Within r²SCAN+rVV10, a-Se0.62Te0.31Ge0.07 (remark: a learned potential made the glass) is found to have a mass density of 4.82 g cm⁻³.

Within r²SCAN, CuAu5Al4 (Immm) is found to have an average volume per atom of 16.7 Å^3/atom.

Within vdW-DF2, Zn2CdCaS4 (Amm2) is found to have a directional harmonic mean hole mass ⟨1/mh*⟩⁻¹ of 0.406 mₑ.

Within r²SCAN, SrHCl3 (P21/c) is found to have a Sr-site Vzz of -2.94 ×10²¹ V/m², an EFG asymmetry (Sr) of 0.79, an absolute value of the nuclear quadrupole coupling constant of strontium of 21.7 MHz, a highest nuclear quadrupole resonance frequency of strontium of 3.43 MHz, a H-site Vzz of 1.44 ×10²¹ V/m² and an EFG asymmetry (H) of 0.01.

Within r²SCAN+rVV10, CrS2 (P-3m1) is found to have an exfoliation energy of 31.25 meV/Å^2.

Within r²SCAN + spin-orbit coupling, holes in Sc2C3N6 (R-3c) is found to have a Seebeck coefficient α for a doping density of 1e+18/cm³ at 600 K of 836 uV/K, a Seebeck coefficient α for a doping density of 1e+19/cm³ at 600 K of 638 uV/K, a Seebeck coefficient α for a doping density of 1e+20/cm³ at 600 K of 439 uV/K and a Seebeck coefficient α for a doping density of 1e+21/cm³ at 600 K of 240 uV/K.

Within HSE06, RuTaGe (Pnma) is found to have a ΔEf of -0.53 eV per atom.

The (11-1) surface plane of MgCu2SiTe3S (Cm) (top layer Te, then Si, from the bulk band edges) was studied in HSE06, where its surface IP equals 5.66 eV.

Within r²SCAN, TiLa2CaO6 (R-3) is found to have an absolute value of the nuclear quadrupole coupling constant of lanthanum of 87.3 MHz, a highest nuclear quadrupole resonance frequency of lanthanum of 18.7 MHz, a Ti-site Vzz of 0.127 ×10²¹ V/m², an EFG asymmetry (Ti) of 0.00, an absolute value of the nuclear quadrupole coupling constant of titanium of 0.759 MHz and a highest nuclear quadrupole resonance frequency of titanium of 0.163 MHz.

In2Sr10N3 (C2/m) was studied in r²SCAN+rVV10, where its magnetic moment equals 0.07 μB/atom.

InZnAgMn (P4mm) was studied in HISS (remark: without LO-TO splitting), where its highest optical phonon frequency at Γ equals 183 cm^-1.

Within r²SCAN+U, the (001) surface of NaCr3O8 (C2/m) (ending in half a plane of Na over O) is found to have an atom-projected moment m of the Cr atoms closest to the surface of 0.06 μ_B.

Within r²SCAN+rVV10, C16H22N2O20P4Zn3 (P-1) is found to have a ΔEf of -0.92 eV per atom.

Within HSE06 + spin-orbit coupling, holes in hexagonal Laves phase Al2Hf is found to have a Seebeck coefficient α for a doping density of 1e+21/cm³ at 900 K of 32 uV/K.

Within r²SCAN+rVV10, TiAl(101) on LaOCl(001) (matlockite structure) (remark: this method failed a lab check: a work of adhesion's change between two substrates) is found to have a work of separation W_sep of 0.48 J/m², an adhesion work (no more than twice the surface energy of the metal) of 0.48 J/m² and a contact angle of 140 deg.

Within r²SCAN, the (01-11) surface of CaMnZnP2 (P3m1) is found to have a surface energy of 0.64 J/m².

Within r²SCAN, AlAgGeO4 (I-4) is found to have a maximum Pockels coefficient r_max of 2.52 pm/V, a maximum electro-optic figure of merit n³r of 13.4 pm/V and a maximum electro-optic figure of merit n³r/ε (ε along the field) of 1.69 pm/V.

IrMn3La2Si4 (P-4m2) was studied in r²SCAN, where its magnetic moment equals 0.36 μB/atom.

Within r²SCAN, Cu2H3F6 (C2/c) is found to have an effective DOS Nv (T = 300 K) of 1.1e+21 per cm³, an energy offset ΔE to the next same-spin valence band of 0.00 eV and an E_VBM − E_VBM(opposite spin) of 1.23 eV.

Li4RuPdGa2 (P-4m2) was studied in r²SCAN, where its NN Li–Ga separation equals 2.53 Å, its NN Ru–Ga separation equals 2.53 Å, its dNN(Li–Li) equals 2.58 Å and its NN Li–Pd separation equals 2.58 Å.

Within r²SCAN+rVV10 with HSE06 band edges, the R-3m SrSn2As2(0001)/Pm-3m barium zirconate (100) interface (remark: this method failed a lab check: a barrier's change between two metals on one substrate) is found to have a Schottky barrier height for electrons of 1.78 eV and a Schottky barrier height for holes of 2.90 eV.

Within r²SCAN+rVV10, Ba2GeSe2S2 (P21/m) is found to have a NN Ge–S separation of 2.21 Å, a NN Ge–Se separation of 2.33 Å and a NN Ba–S separation of 3.08 Å.

Within LDA, CuGaSeTe (I212121) (+2.4% biaxial strain in the (100) plane) is found to have an average volume per atom of 24.2 Å^3/atom.

Within r²SCAN+U+rVV10, NiRa2Cl6 (Fm-3m) is found to have a Ni-projected spin moment magnitude from a calculation with spin-orbit coupling of 1.65 μ_B.

Within r²SCAN+U, CaFeV(P2O7)2 (P1) is found to have a compression modulus of 66 GPa.

CrRaS2 (P4/nmm) was studied in r²SCAN+rVV10, where its DOS at EF with SOC equals 0.10 per eV per atom.

Pd4Pt4In (I4/mmm) was studied in r²SCAN, where its perceptual lightness L* equals 86, its CIE a* equals 1, its b* (CIELAB color) equals 3 and its CIE 1976 a,b chroma equals 4.

SnP2Se6 (R3) (calculated at 300 K) was studied in r²SCAN+rVV10, where its median phonon mean free path for heat conduction equals 46 nm, its median vg of heat-carrying phonons equals 1.9 km s⁻¹ and its median phonon lifetime (heat-carrying modes) equals 20 ps.

Holes in V2CaO2F8 (C2/m) was studied in r²SCAN + spin-orbit coupling, where its Seebeck coefficient α for a doping density of 1e+18/cm³ at 300 K equals 758 uV/K, its Seebeck coefficient α for a doping density of 1e+19/cm³ at 300 K equals 559 uV/K, its Seebeck coefficient α for a doping density of 1e+20/cm³ at 300 K equals 361 uV/K and its Seebeck coefficient α for a doping density of 1e+21/cm³ at 300 K equals 169 uV/K.

Within PBEsol, with the gap widened to HSE06's, BaSr4O5 (C2/m) is found to have an electronic part of the relative permittivity after widening the bandgap to that of HSE06 of 3.5 and a static permittivity εs (HSE06-corrected band gap) of 28.1.

Within HSE06, MoFeRbO5 (P21) is found to have a calculated minimum direct band gap of 4.31 eV.

Au4Pd7Mg (P-1) was studied in r²SCAN, where its density of states at the Fermi level equals 0.50 per eV per atom.